the Ta(110)–1L-BiOCl interface was studied in r2SCAN+rVV10 with HSE06 band edges (remark: this method failed a lab check: a barrier's change between two contacts, against spectra), where its hole barrier equals 3.97 eV.
Ag3Ru on amorphous Al2O3 was studied in r2SCAN with HSE06 band edges (remark: a learned potential made the glass; doubtful), where its hole barrier equals 4.17 eV.
the Os(0001)–1L-BiOI interface was studied in r2SCAN+rVV10 with HSE06 band edges (remark: this method failed a lab check: a barrier's change between two contacts, against spectra), where its hole barrier equals 2.563 eV.
Within r2SCAN with HSE06 band edges, the crystalline NbAlC2/HfSiO4 interface (remark: a learned potential made the glass; doubtful) is found to have a hole barrier of 4.744 eV.
Within r2SCAN with HSE06 band edges, the crystalline Pt/HfO2 interface (remark: a learned potential made the glass; doubtful) is found to have a hole barrier of 2.621 eV. Measurements on Pt on HfO2 find a Schottky barrier for holes of 2.8 eV (film, 298 K, insulator valence band top to Pt Fermi level, XPS valence band spectra).
the crystalline NbC/Al2O3 interface was studied in r2SCAN with HSE06 band edges (remark: a learned potential made the glass; doubtful), where its hole barrier equals 4.175 eV.
Within r2SCAN with HSE06 band edges, the crystalline TaZrC2/HfSiO4 interface, with 7 O/nm² at the interface (remark: a learned potential made the glass; doubtful) is found to have a hole barrier of 4.733 eV.
Within r2SCAN with HSE06 band edges, the crystalline Ta3Ni/HfO2 interface, with 4.5 O/nm² at the interface (remark: a learned potential made the glass; doubtful) is found to have a hole barrier of 3.973 eV.
Within r2SCAN with HSE06 band edges, the crystalline Ta3Re/ZrO2 interface, with 2 O/nm² at the interface (remark: a learned potential made the glass; doubtful) is found to have a hole barrier of 4.129 eV.
Within r2SCAN with HSE06 band edges, the crystalline MoVC2/Al2O3 interface, with 4.5 O/nm² at the interface (remark: a learned potential made the glass; doubtful) is found to have a hole barrier of 3.773 eV.
Within r2SCAN with HSE06 band edges, the crystalline V3YN4/ZrO2 interface, with 7 O/nm² at the interface (remark: a learned potential made the glass; doubtful) is found to have a hole barrier of 2.891 eV.
the crystalline NbC/HfO2 interface, with 4.5 O/nm² at the interface was studied in r2SCAN with HSE06 band edges (remark: a learned potential made the glass; doubtful), where its hole barrier equals 4.012 eV.
the Ni3Hf/ZrO2 interface was studied in r2SCAN with HSE06 band edges (remark: a learned potential made the glass; doubtful), where its hole barrier equals 3.893 eV.
CaIr on amorphous Al2O3 was studied in r2SCAN with HSE06 band edges (remark: a learned potential made the glass; doubtful), where its hole barrier equals 5.026 eV.
cubic NiAl(110)/monoclinic Bi2In4S9(001) was studied in r2SCAN+rVV10 with HSE06 band edges (remark: this method failed a lab check: a barrier's change between two metals on one substrate), where its hole barrier equals 1.88 eV.
Within r2SCAN with HSE06 band edges, the Ga/ZrO2 interface (remark: a learned potential made the glass; doubtful) is found to have a hole barrier of 3.94 eV.
the largely disordered Ir3Sr/ZrO2 interface, with 4.5 O/nm² at the interface was studied in r2SCAN with HSE06 band edges (remark: a learned potential made the glass; doubtful), where its hole barrier equals 3.65 eV.
the crystalline Lu3Mg/HfSiO4 interface was studied in r2SCAN with HSE06 band edges (remark: a learned potential made the glass; doubtful), where its hole barrier equals 5.051 eV.
Within r2SCAN with HSE06 band edges, the CoPt/SiO2 interface (remark: a learned potential made the glass; doubtful) is found to have a hole barrier of 4.41 eV.
the Sc3Au/SiO2 interface was studied in r2SCAN with HSE06 band edges (remark: a learned potential made the glass; doubtful), where its hole barrier equals 5.86 eV.
crystalline Nb3AlN4 on amorphous HfO2 with 4.5 O/nm² between them was studied in r2SCAN with HSE06 band edges (remark: a learned potential made the glass; doubtful), where its hole barrier equals 3.353 eV.
Ga2Ge2O7 deposited on 4H-SiC was studied in r2SCAN with hybrid band edges (remark: a learned potential made the glass), where its hole barrier equals 3.18 eV.